Computed values

DFT (LDA) predicts that tetragonal Ti4Si3GeSe4 (I-42m) has a cell volume of 373.7 Å³, a number of atoms in the cell of 24 and a volume per atom of 15.57 Å³.

DFT (r2SCAN) gives tetragonal Mg4NiCu (P4/mcc) a unit cell volume of 208.1 Å³ and a number of atoms in the cell of 12.